CDP (CsH<sub>2</sub>PO<sub>4</sub>) [P2<sub>1</sub>/m, #11] | SevenNet-0 (machine-learned potential) | unit cell volume 246.7 Å³ | number of atoms in the cell 16 | volume per atom 15.42 Å³